At the r2SCAN level, La2Rh3PdGe4 in No. 115 shows a principal EFG component Vzz at the La site of 3.97 ×10²¹ V/m², an EFG asymmetry parameter η at the La site of 0.37, a La quadrupolar coupling constant CQ (absolute value) of 19.8 MHz, a highest La NQR frequency of 4.18 MHz, a principal EFG component Vzz at the Pd site of 5.57 ×10²¹ V/m² and an EFG asymmetry parameter η at the Pd site of 0.00.

At the r2SCAN level, Mg6Ir2Zn in No. 136 shows a principal EFG component Vzz at the Zn site of 6.60 ×10²¹ V/m², an EFG asymmetry parameter η at the Zn site of 0.01, a Zn quadrupolar coupling constant CQ (absolute value) of 19.5 MHz and a highest Zn NQR frequency of 5.85 MHz.

At the r2SCAN+rVV10 level, Ag2HgTeBr2 in No. 36 shows a principal EFG component Vzz at the Ag site of 7.54 ×10²¹ V/m², a principal EFG component Vzz at the Te site of -37.3 ×10²¹ V/m², an EFG asymmetry parameter η at the Te site of 0.28, a principal EFG component Vzz at the Br site of 6.58 ×10²¹ V/m² and an EFG asymmetry parameter η at the Br site of 0.80.

At the r2SCAN level, Bi6AuO12 in No. 148 shows a principal EFG component Vzz at the Bi site of -14.2 ×10²¹ V/m², an EFG asymmetry parameter η at the Bi site of 0.85, a Bi quadrupolar coupling constant CQ (absolute value) of 145 MHz and a highest Bi NQR frequency of 22.7 MHz.

According to r2SCAN, KYbMo2O8 in No. 60 has a principal EFG component Vzz at the K site of 1.47 ×10²¹ V/m², an EFG asymmetry parameter η at the K site of 0.29, a K quadrupolar coupling constant CQ (absolute value) of 2.14 MHz, a highest K NQR frequency of 1.09 MHz, a principal EFG component Vzz at the Mo site of -8.81 ×10²¹ V/m² and an EFG asymmetry parameter η at the Mo site of 0.40.

At the r2SCAN level, CaGaAs in No. 62 shows a principal EFG component Vzz at the Ca site of 1.75 ×10²¹ V/m², an EFG asymmetry parameter η at the Ca site of 0.20, a Ca quadrupolar coupling constant CQ (absolute value) of 1.73 MHz, a highest Ca NQR frequency of 0.369 MHz, a principal EFG component Vzz at the Ga site of 7.45 ×10²¹ V/m² and an EFG asymmetry parameter η at the Ga site of 0.79.

According to r2SCAN+U, MnTaWO6 in P42nm has a principal EFG component Vzz at the Mn site of -4.34 ×10²¹ V/m², an EFG asymmetry parameter η at the Mn site of 0.54, a Mn quadrupolar coupling constant CQ (absolute value) of 34.6 MHz, a highest Mn NQR frequency of 9.88 MHz, a principal EFG component Vzz at the Ta site of -22.9 ×10²¹ V/m² and an EFG asymmetry parameter η at the Ta site of 0.95.

At the r2SCAN level, CsAgO2 in No. 63 shows a principal EFG component Vzz at the O site of -13.2 ×10²¹ V/m², an EFG asymmetry parameter η at the O site of 0.16, an O quadrupolar coupling constant CQ (absolute value) of 8.19 MHz and a highest O NQR frequency of 2.45 MHz.

At the r2SCAN+rVV10 level, C8H9BrN2O4 in No. 2 shows a principal EFG component Vzz at the Br site of 77.6 ×10²¹ V/m², an EFG asymmetry parameter η at the Br site of 0.10, a Br quadrupolar coupling constant CQ (absolute value) of 579 MHz and a highest Br NQR frequency of 290 MHz.

At the r2SCAN+U+rVV10 level, CsBiMn2I8 in No. 148 shows a principal EFG component Vzz at the Cs site of 3.00 ×10²¹ V/m², an EFG asymmetry parameter η at the Cs site of 0.00, a Cs quadrupolar coupling constant CQ (absolute value) of 0.249 MHz, a highest Cs NQR frequency of 0.053 MHz, a principal EFG component Vzz at the Bi site of 0.055 ×10²¹ V/m² and an EFG asymmetry parameter η at the Bi site of 0.00.

At the r2SCAN level, LuMg3Rh4 in R-3m shows a principal EFG component Vzz at the Lu site of 0.18 ×10²¹ V/m², an EFG asymmetry parameter η at the Lu site of 0.00, a Lu quadrupolar coupling constant CQ (absolute value) of 14.9 MHz and a highest Lu NQR frequency of 3.20 MHz.

At the r2SCAN+U level, Ra2FePaO6 in No. 225 shows a principal EFG component Vzz at the Ra site of 0.00 ×10²¹ V/m², a principal EFG component Vzz at the Fe site of -0.006 ×10²¹ V/m², an EFG asymmetry parameter η at the Fe site of 0.00, a principal EFG component Vzz at the O site of 1.99 ×10²¹ V/m², an EFG asymmetry parameter η at the O site of 0.00 and an O quadrupolar coupling constant CQ (absolute value) of 1.23 MHz.